Calculated properties

| crystal | symmetry | functional | remark | result |
|---|---|---|---|---|
| CuAu-type NiPt | - | MACE-MPA-0 (machine-learned potential) | - | volume of the conventional unit cell 26.79 Å³; number of atoms in the cell 2; volume per atom 13.39 Å³ |
| Pt3Tl2Se2 | R-3m | r²SCAN | - | volume of the conventional unit cell (hexagonal axes, 21 atoms) 474.8 Å³ |
| CrCTe | No. 31 | MACE-MPA-0 (machine-learned potential) | doubtful: it relaxed to a cell whose proportions differ from the given one's by over 8% | volume of the unit cell 91.13 Å³; number of formula units Z 2 |
| MgAlPO | Cmc21 | r2SCAN+rVV10 | - | cell volume V 270.6 Å³; number of formula units Z 4 |
| InGaTe2 | R3m | SevenNet-l3i5+D3(BJ) (machine-learned potential) | - | conventional cell volume (hexagonal axes, 12 atoms) 390.2 Å³ |
| C₁₀H₁₄N₄NiO₁₀ | No. 2 | rVV10 | - | conventional cell volume 366.2 Å³; number of formula units Z 1 |
| Be₂Si₂P₃As | No. 5 | N12 | - | cell volume (16 atoms) 264.1 Å³ |
| CdZnTe₂ | No. 156 | GGA-PBE | - | unit cell volume 131.2 Å³; number of formula units Z 1 |
| MnAl₂O₄ spinel | - | BLYP | - | unit cell volume (56 atoms) 577.4 Å³; volume per atom 10.31 Å³ |
| TiMo2Pt | Ama2 | EAM (force field) | - | unit cell volume 261.5 Å³; number of formula units Z 4 |
| NbNi2Al | P63/mmc | OFR2 | - | unit cell volume (8 atoms) 106.2 Å³ |
| RbScSbH | P3m1 | r²SCAN | - | unit-cell volume 125.5 Å³; number of atoms in the cell 4 |
| HfZr₂C₃ | No. 164 | MACE-MPA-0 (machine-learned potential) | - | unit cell volume (6 atoms) 78.07 Å³ |
| Ga₆TeSe₂S₃ | No. 8 | SevenNet-l3i5+D3(BJ) (machine-learned potential) | - | volume of the conventional unit cell (24 atoms) 580.4 Å³ |
| La₂Zn₂AsSbO₂ | No. 99 | GAM | - | volume of the unit cell (Z = 1) 172.3 Å³; volume per atom 21.54 Å³ |
| TlIrCrO₆ | No. 149 | GGA-PBEsol | doubtful | volume of the conventional unit cell 106.4 Å³; number of formula units Z 1 |
| Nb2PdSi2 | Immm | GGA-PBEsol | - | unit cell volume (Z = 2) 150.0 Å³; volume per atom 15.00 Å³ |
| A15 Nb₃Ge | - | DFT-LDA | - | volume of the conventional unit cell 130.2 Å³; number of atoms in the cell 8; volume per atom 16.28 Å³ |
| V₃₆CrRh₁₇C₁₈ | No. 187 | GGA-PBEsol | - | unit cell volume 802.1 Å³; number of atoms in the cell 72 |
| Pd3NiGe4 | Pm | r²SCAN | - | unit cell volume 123.8 Å³; number of formula units Z 1 |
| Sn₆TeS₂Se₃ | No. 8 | GGA-PBE | - | unit cell volume (24 atoms) 721.1 Å³; volume per atom 30.05 Å³ |
| Cu₆Au₅Ge | No. 71 | r²SCAN | - | unit cell volume 345.1 Å³; number of atoms in the cell 24 |
| CsHBr2 | I4/mcm | GGA-PBEsol | - | unit cell volume (Z = 4) 536.4 Å³ |
| Sr2AgO4 | I4/mmm | MACE-MPA-0 (machine-learned potential) | - | cell volume 212.0 Å³; number of atoms in the cell 14; volume per atom 15.14 Å³ |
| BaSrCl₄ | No. 123 | GGA-PBE | - | cell volume V 188.2 Å³; number of formula units Z 1 |
| Ga₂Se₂Te | No. 160 | r2SCAN+rVV10 | - | unit cell volume (hexagonal axes, Z = 3) 353.5 Å³ |
| spinel CoCr2O4 | Fd-3m | HSEsol | - | conventional cell volume (Z = 8) 562.2 Å³; volume per atom 10.04 Å³ |
| Sc₃CAs | No. 63 | r²SCAN | - | cell volume V 346.5 Å³; number of atoms in the cell 20 |
| Ca₂ZrPt₃Si₄ | No. 115 | r²SCAN | - | unit cell volume (10 atoms) 185.0 Å³; volume per atom 18.50 Å³ |
| Hg3In3As2PSe3 | Cm | r²SCAN | - | conventional cell volume 682.9 Å³; number of atoms in the cell 24 |
| tetradymite-type Sb2SeTe2 | R-3m | PBE+D3(BJ) | - | unit-cell volume (hexagonal axes) 445.3 Å³; number of formula units Z 3 |
| zincblende GaAs | - | PET-OMAD-S (machine-learned potential) | - | unit cell volume (8 atoms) 181.7 Å³ |